Within r2SCAN+rVV10, K6Pd3Br4Cl8 [Amm2] is found to have a total magnetic moment of 0.00 μB per formula unit.

Ti₄CaN₅ [R-3m] was studied in DFT (r2SCAN), where its magnetic moment equals 0.00 μB per formula unit.

GeSiS₄ [P-4m2] was studied in r2SCAN+rVV10, where its net moment per formula unit equals 0.00 μB.

Within r2SCAN+rVV10, Sn3O4 [P21/c] is found to have a total spin moment of 0.00 μB per formula unit.

Within DFT (r2SCAN), CuMgGeO4 [Imma] is found to have a net moment of 0.00 μB/formula unit.

Within DFT (r2SCAN), Ti2MoHg [P4/mmm] is found to have a magnetic moment of 0.00 μB/formula unit.

Within DFT (r2SCAN), Ti₃Pb₇O₇I₁₂ [P-3] is found to have a total magnetic moment per formula unit of 0.00 μB.

NiRb₂Br₆ [Fm-3m] was studied in r2SCAN+U+rVV10, where its magnetic moment per formula unit equals 0.03 μB.

Within DFT (r2SCAN), ThZn₂BaO₅ [P4/mmm] is found to have a magnetic moment per formula unit of 0.00 μB.

Within DFT (r2SCAN), Fe₅B₂Si [I4/mcm] is found to have a magnetic moment per formula unit of 10.69 μB.

Within DFT (r2SCAN), AlAu₇Ba₄F₃₂ [P1] is found to have a magnetic moment per formula unit of 0.00 μB.

spinel Rh₂CoO₄ was studied in DFT-PBEsol (remark: other calculations of this phase find no net moment), where its magnetic moment per formula unit equals 3.00 μB.